When PtSi₂ (Fm3̄m) is calculated with r²SCAN, the solar absorptivity of a planar surface is 49 %, the −ε1/ε2 at 633 nm is 0.00, the reflectivity at 633 nm is 30 %, the visible light transmission (VLT) at 10 nm film thickness is 44 %, the reflectance difference between polarizations at 633 nm is 0 points and the intermediate-to-maximum principal plasma frequency ratio is 1.
We ran PBE+D3 on the neutral Cu interstitial in ordered GaTe₀.₅Se₀.₅ (P6₃mc) (72-atom supercell, referenced to the pure elements) (remark: doubtful: it includes the strain energy of another functional's geometry) and found that its defect formation energy is 1.71 eV.
We ran phonons alone in r²SCAN, at 300 K on Rb₂Na₅CaH₄ (P4/mmm) and found that its electronic mean free path ℓ at T = 300 K calculated with r²SCAN is 19.8 nm.
When TlInS₂ (thallium indium disulfide) (I4̄m2) is calculated with r²SCAN, the magnetic moment is 0.00 μB/atom.
We ran r²SCAN on LiHg₂In₂ (Immm) and found that its density is 9.36 g/cm3, its energy above the convex hull of competing phases is 22 meV/atom, its E_coh is 1.61 eV/atom and its N(EF) is 0.38 per eV per atom.
We ran GGA-PBE on Sn(SeO3)2 (P21/c) and found that its formation energy from the elements is -1.03 eV/atom.
When Cs₂ZrF₆ (cesium hexafluorozirconate) (Fm3̄m) is calculated with HSE, the calculated minimum direct energy gap is 9.41 eV.
We ran HSE on Cd₂ZrSnO₆ (R3) and found that its calculated energy band gap is 3.70 eV.